DFT results

formula, space group, functional, result
trigonal magnesium zinc iodide (Mg₃ZnI₈), "P3̄m1, No. 164", PET-MAD-S 1.6+D3(BJ) (machine-learned potential), unit-cell volume 397.9 Å³; number of atoms in the cell 12
tetragonal Cu₁₆NbP₁₅N₃₂, "I4̄, No. 82", r2SCANh, unit cell volume (128 atoms) 1244 Å³
La7Pd2S2, Imm2, r2SCAN, cell volume 630.7 Å³; number of formula units Z 2
orthorhombic AgInOCl₂, "Pmmn, No. 59", r2SCAN+rVV10, unit cell volume 201.7 Å³; number of formula units Z 2
cubic Sc-Pt-Pd-In compound ScPtPdIn, "F4̄3m, No. 216", HSE06, unit cell volume 279.8 Å³; number of atoms in the cell 16
Al4P3As, R-3m, r2SCAN, unit cell volume (hexagonal axes) 398.6 Å³; number of atoms in the cell 24
tetragonal UGeSe, "I4/mmm, No. 139", LDA, unit-cell volume 238.9 Å³; number of formula units Z 4; volume per atom 19.91 Å³
NiScSbO5, Cc, r2SCAN+U, cell volume (Z = 4) 369.6 Å³